{"formula": "Bi2AlSe4Br", "sg": "C2/m", "xc": "HSE", "calculated band gap [eV]": 1.9}
{"formula": "MoNb2TaP4", "sg": "No. 25", "xc": "AM05", "calculated band gap [eV]": 0.0}